First-principles data

Task: estimate the HSE06 hybrid DFT result for BaPb2Te3 [P-3m1] (on the lattice of BaSn2Te3).
Answer: wavenumber of the lowest-lying optical phonon at the Brillouin zone centre (negative if imaginary) 42.69 cm^-1